Task: estimate the r²SCAN+rVV10 result for Tl3AmSe3 (P21/m, No. 11).
Answer: energy above hull 18 meV/atom, cohesive energy 3.47 eV/atom, states at Fermi level 0.38 per eV per atom, unenhanced Sommerfeld coefficient 6.30 mJ/(mol K²), density 8.06 g/cm³ and formation energy with spin-orbit coupling -0.899 eV/atom